First-principles data

[PET-OMAD-S (machine-learned potential)] tetragonal MgZn₂S₂Se in I4mm: volume of the conventional unit cell = 220.6 Å³, number of formula units Z = 2
[r2SCAN] hexagonal PtPb₃ in P6₃/mcm: cell volume = 217.5 Å³, number of formula units Z = 2, volume per atom = 27.19 Å³
[optB88-vdW] trigonal HfTe₂ in P3̄m1: cell volume = 92.09 Å³, number of atoms in the cell = 3, volume per atom = 30.70 Å³
[r2SCAN] rhombohedral MgZn₃S₂Se₂ in R3m: volume of the unit cell (hexagonal axes) = 429.2 Å³, number of formula units Z = 3
[PBE] monoclinic Mo₂Ni₇Zn in C2/m: volume of the conventional unit cell = 240.8 Å³, number of formula units Z = 2, volume per atom = 12.04 Å³
[PBEsol] orthorhombic Sr₂AgHg in Amm2: volume of the unit cell = 249.5 Å³, number of formula units Z = 2
[r2SCAN] orthorhombic La₃AlSe₆ in Cmc2₁: cell volume V (Z = 4) = 1186 Å³, volume per atom = 29.64 Å³
[r2SCAN] rhombohedral MgZnTe₂ in R3m: cell volume V (hexagonal axes) = 373.1 Å³, number of formula units Z = 3
[r²SCAN+rVV10] tetragonal SrSn₂Bi in P4/mmm: conventional cell volume (Z = 1) = 117.8 Å³
[PET-OMat-S (machine-learned potential)] orthorhombic Ge₃Si₅ in Amm2: cell volume V = 344.4 Å³, number of formula units Z = 2
[r²SCAN+D3(BJ)-ATM] Nb5In in P4/mmm: unit cell volume = 110.4 Å³, number of formula units Z = 1
[PET-OMAD-S (machine-learned potential)] rhombohedral In₃Al₄P₃As₄ in R3m: cell volume (hexagonal axes) = 1004 Å³, number of atoms in the cell = 42, volume per atom = 23.91 Å³
[r²SCAN+rVV10] orthorhombic NaCuThTe₃ in Cmcm: cell volume V (Z = 4) = 722.9 Å³
[r2SCAN] orthorhombic Sc₂Cu₂Si₃ in Cmcm: conventional cell volume = 429.0 Å³, number of formula units Z = 4
[r2SCAN] tetragonal LaScGe in P4/nmm: unit-cell volume = 155.8 Å³, number of atoms in the cell = 6
[HSE06] tetragonal Li₂ZnO₂ in P4̄m2: unit cell volume (Z = 1) = 47.30 Å³
[PET-OMAD-S (machine-learned potential)] D019 MoIr₃: volume of the unit cell = 113.7 Å³, number of formula units Z = 2
[LDA] TiNiAl2 in P4/mmm: cell volume V (Z = 1) = 53.34 Å³
[PBEsol] orthorhombic V₃GeO₈ in Immm: conventional cell volume = 231.7 Å³, number of atoms in the cell = 24
[r²SCAN+D3] monoclinic SiH₄ in P2₁/c: unit cell volume = 246.8 Å³, number of formula units Z = 4, volume per atom = 12.34 Å³
[r²SCAN+rVV10] hexagonal RbLu₂ScO₅ in P6̄m2: volume of the unit cell (9 atoms) = 130.0 Å³, volume per atom = 14.44 Å³
[PBEsol] rhombohedral ordered Ga₀.₂₅Al₀.₇₅N in R3m: conventional cell volume (hexagonal axes) = 257.0 Å³, number of atoms in the cell = 24
[r²SCAN+SOC] V8MoWAl2 in I4/mmm: conventional cell volume = 334.2 Å³, number of formula units Z = 2, volume per atom = 13.93 Å³
[SCAN+rVV10] orthorhombic Sr₂IrRhN₂ in Pmmm: cell volume V (Z = 1) = 109.4 Å³